First-principles data

compound & symmetry & method & maximum polar LO phonon wavenumber [cm^-1] \\
\hline
Rb$_2$PtH$_4$ & #136 & DFT-r2SCAN & 1732 \\
B$_3$AsO$_6$ & #5 & DFT-r2SCAN & 1542 \\
Ag$_6$TaVSe$_8$ & #115 & r²SCAN and r²SCAN+rVV10 & 314 \\
CuScS$_2$ & #156 & DFT-r2SCAN & 395 \\
NdCrS$_3$ & #62 & r²SCAN and PBEsol+U & 380 \\
Ba$_2$GeSe$_4$ & #11 & r²SCAN and r²SCAN+rVV10 & 303 \\
MgZn2Te3 & Cc & r²SCAN and r²SCAN+rVV10 & 276 \\
ordered Ba$_{0.5}$Ca$_{0.5}$O & #62 & DFT-r2SCAN & 506 \\
Ti$_2$Ni$_2$GaBi & #122 & DFT-r2SCAN & 307 \\
LaCrGeO$_5$ & #55 & r²SCAN+U and HSE06 & 810 \\
C8H4O4Sn & C2 & r²SCAN and r²SCAN+rVV10 & 3208 \\
BiZn2O2(PO4) & Pnma & DFT-r2SCAN & 1128 \\
Ca$_2$TiO$_4$ & #62 & DFT-r2SCAN & 824 \\
CaRu$_2$O$_6$ & #62 & r²SCAN and HSE06 & 807 \\
Zn$_3$(AsO$_4$)$_2$ & #14 & DFT-r2SCAN & 914 \\
brannerite-type CoV$_2$O$_6$ & - & PBEsol+U & 941 \\